Calculated properties

compound & symmetry & case & method & electron band mass [m_e] \\
\hline
Fe$_{6}$O$_{5}$F$_{7}$ & P1 & - & r2SCAN+U & 47.00 \\
As4GeS8 & F-43m & at 4.5 GPa & r2SCAN & 0.29 \\
K$_{2}$N$_{3}$Br & P4/mbm & - & r2SCAN & 0.75 \\
Ag$_{2}$SiS$_{3}$ & Cc & - & r2SCAN & 0.24 \\